DFT results

r²SCAN gives Sc2(CN2)3 (R-3c) (temperature: 300) a phonon thermal conductivity along the c axis at 300 K from r2SCAN Boltzmann transport calculations of 6.29 W/m·K. r²SCAN gives HgIn2GeAs4 (I-42m) a volumetric mass density of 6.18 g/cm³, an energy above the convex hull of competing phases of 31 meV/atom, a cohesive energy of 2.77 eV per atom and a total DOS at the Fermi energy of 0.00 per eV per atom. PET-OMat-S (machine-learned potential) gives Al₃Te₂Se₂ (C2/m, no. 12) a lowest optical-branch frequency at the BZ center (negative for an imaginary mode) of 41.25 cm⁻¹. r²SCAN predicts that MgNbO3 (R3c) has a net magnetic moment μ of 0.2 μ_B/atom. r2SCAN+U gives MgMnB₂O₅ (P1̄, no. 2) a dE_g/dP of 18.7 meV/GPa, a computed volume deformation potential of the band gap a_V of -2.15 eV, a computed direct band gap deformation potential ∂E_g,dir/∂ln V of -2.02 eV, a d ln μ/d ln V of the magnetic moment μ of 0.07 and a bulk modulus B of 115 GPa. r²SCAN predicts that YScO₂S (P4mm, no. 99) (for T = 600 K) has a wavenumber below which vibrational modes carry 50% of the heat current of 76 cm⁻¹ and a wavenumber below which vibrational modes carry 90% of the heat current of 306 cm⁻¹. HSE gives Zr on Sc's site in ScInO3 (R-3) (remark: further charges may be stable) a (+/0) level relative to the valence band maximum of 4.85 eV and a (+/0) level's depth below the conduction band minimum of 0.03 eV. r²SCAN predicts that Ba2Ag3ZnIn4 (P-4m2) has a hyperbolic spectral bandwidth Δ(ħω) of 0.00 eV and an avg. Im ε_inter for λ from 800 to 2500 nm of 34.